Crystal, Symmetry, Functional, Remark, κe(600 K) from paramagnetic DMFT [W/(m K)]
Fe2Ga3Ge, "Fd-3m, #227", r2SCAN+DMFT at 600 K with a fixed double counting, with mostly assumed scattering, 10.4